[r²SCAN with HSE06 band edges] GeO6Ta2 [Cc], native Ge interstitial (remark: further charges may be stable): PL FWHM (300 K, electron capture, initial charge +4) = 0.54 eV
[r²SCAN+SOC] Cu2InO4Sc [P-3m1] (remark: The undoped crystal's own electrons and holes change the coefficient by 10 μV/K or more up to 10¹⁹ per cm³ at 900 K, and the second set's often at heavier doping and lower temperature too. Those values hang on the gap, and on giving electrons and holes the same relaxation time. r2SCAN usually makes a gap too narrow. HSE06 gives these bands a gap of 2.10 eV): relaxation-time-normalized electrical conductivity of the undoped crystal parallel to the a axis at 600 K = 0.00088 ×10¹⁸ per Ω m s, relaxation-time-normalized electrical conductivity of the undoped crystal parallel to the a axis at 900 K = 0.043 ×10¹⁸ per Ω m s, intrinsic c-axis conductivity normalised by the relaxation time τ at 600 K = 0.00031 ×10¹⁸ per Ω m s, intrinsic c-axis conductivity normalised by the relaxation time τ at 900 K = 0.012 ×10¹⁸ per Ω m s
[r²SCAN+rVV10] thallium difluorophosphate [Cmcm]: size of the O NMR quadrupolar coupling CQ = 4.57 MHz, highest ν_NQR(O) = 1.36 MHz, main component Vzz of the EFG tensor at F = 17.3 ×10²¹ V/m², electric field gradient asymmetry η at the fluorine nucleus = 0.03
[AM05] Ag2CaGe2Sc [P-3m1] (remark: doubtful: it includes the strain energy of another functional's geometry): ΔHf = -0.5 eV per atom
[r2SCAN meta-GGA] Sc3Ni20B6 [Fm-3m]: mean Sc on-site force constant = 155 N/m, mean Ni on-site force constant = 174 N/m, mean B on-site force constant = 155 N/m
[r²SCAN with HSE06 band edges] BaCa2O9Si3 [P-1], O vacancy defect, lattice site 2i, frac. coords [0.23, 0.6, 0.88] (remark: further charges may be stable): ZPL of the conduction-band-to-defect transition (initial charge state +2) = 3.92 eV, lattice relaxation energy for electron capture by the +2 charge state = 3.12 eV, average phonon energy for electron capture in charge state +2 = 22 meV, lower bound to the Huang-Rhys S factor for electron capture at a centre in charge state +2 = 144.4, classical barrier for electron capture by multiphonon emission at a center of charge +2 = 0.05 eV
[revTPSS] Mo5Ge3 [P63/mcm]: net magnetization = 0.0 μB/atom
[full matrix elements in PBEsol, on HSE06's bands] CaF6Ge [Fm-3m]: hole mobility calculated with full matrix elements = 0.5 cm²/(V s)
[r2SCAN meta-GGA] AlRuSc [I4mm]: ratio of bulk to shear moduli (K/G) = 1.71, longitudinal sound velocity = 6.42 km s⁻¹, shear wave velocity = 3.68 km s⁻¹, average sound velocity = 4.09 km s⁻¹, T_Debye = 480 K, minimum lattice thermal conductivity κ_min = 1.2 W/(m K)
[PET-OMAD-S (machine-learned potential)] In4LuS8Sc [C2/m], biaxially strained by -2% in the (010) plane (remark: without LO-TO splitting): highest Γ-point phonon frequency = 297 cm⁻¹
[r2SCAN meta-GGA] AlInSrZn2 [I4mm]: NN Zn–Al separation = 2.58 Å, NN Zn–In separation = 2.74 Å, NN Sr–In separation = 3.46 Å
[HSE06 hybrid DFT] BaMnNiSb2 [F222] (remark: doubtful: it relaxed to a cell whose proportions differ from the given one's by over 8%): net magnetization = 1.0 μB/atom